DFT results

compound	symmetry	functional	result
Ga2Ge2TeS	P2/m	PET-OMat-S+D3(BJ) (machine-learned potential)	conventional cell volume 297.7 Å³; number of formula units Z 2
Bi2OF4	C2/c	r²SCAN+rVV10	unit cell volume (Z = 4) 382.8 Å³; volume per atom 13.67 Å³